DFT results

BaSb2Se4 (P21/c), point defect H_i; r2SCAN+rVV10 with HSE06 band edges; no-phonon line energy for electron trapping by the defect in charge state 0: 1.00 eV; Franck–Condon shift for electron capture at charge 0: 0.33 eV; average phonon energy for electron capture in charge state 0: 49 meV; classical energy barrier to non-radiative electron capture by the defect in charge state 0: 0.34 eV; vertical emission energy for radiative electron capture by the 0 state: 0.67 eV; PL FWHM (300 K, electron capture, initial charge 0): 0.35 eV
Cd3PrP3 (P63/mmc); DFT (r2SCAN); praseodymium phonon band centre: 98 cm-1; cadmium phonon band centre: 92 cm-1; phosphorus phonon band centre: 252 cm-1